| crystal | space group | functional | bulk modulus [GPa] |
|---|---|---|---|
| tetragonal Ti₂MoP₂ | P4/mbm | r2SCAN meta-GGA | 180 |
| Li2VO2F | Cmcm | r2SCAN+U | 107 |